Calculated properties

hybrid DFT (HSE06) gives C1 Ge2 Si3 (Cmc2<sub>1</sub>, no. 36) an energy of mixing from SiC and SiGe in the P63mc structure of 174.0 meV/atom.